Computed values

Calculations on the calcium tungsten manganese phosphide CaWMnP2 in I-4m2 with PET-OMat-S (machine-learned potential) (remark: doubtful: it relaxed to a cell whose proportions differ from the given one's by over 8%) yield a cell volume V of 175.6 Å³ and a number of atoms in the cell of 10.

Calculations on B2 CoGa with PBEsol yield a cell volume V of 22.90 Å³ and a number of formula units Z of 1.

Calculations on the rhenium nickel phosphide ReNiP in Pnma with LDA yield a cell volume V of 139.6 Å³ and a number of atoms in the cell of 12.

With r²SCAN+U+rVV10, we obtain for ScTi5Cl12 in P1 a cell volume V (Z = 1) of 409.1 Å³.

With PET-OMat-S+D3(BJ) (machine-learned potential), we obtain for Sn2S3Se in P3m1 a cell volume V of 281.7 Å³ and a number of atoms in the cell of 12.

Calculations on AlGaSe2 in Cm with PET-OMAD-S+D3(BJ) (machine-learned potential) yield a cell volume V of 555.4 Å³ and a number of atoms in the cell of 24.

With r2SCAN, we obtain for the europium fluoride EuF2 in Fm-3m a cell volume V (Z = 4) of 195.8 Å³ and a volume per atom of 16.32 Å³.

With r2SCAN, we obtain for the Cd-Mg compound CdMg5 in P-62m a cell volume V of 130.1 Å³, a number of atoms in the cell of 6 and a volume per atom of 21.68 Å³.

Calculations on the scandium gallium sulfide Sc4Ga2S in C2/m with r2SCAN yield a cell volume V of 278.6 Å³ and a number of formula units Z of 2.

Calculations on α-quartz GeO2 in P3221 with rigid-ion Morse (force field) yield a cell volume V of 149.6 Å³ and a number of formula units Z of 3.

Calculations on the copper vanadium sulfide Cu3VS4 in I-42m with PET-OMAD-S (machine-learned potential) yield a cell volume V of 275.3 Å³ and a number of atoms in the cell of 16.

With PET-OMAD-S (machine-learned potential), we obtain for InB2N2P in I-4m2 a cell volume V (12 atoms) of 127.8 Å³.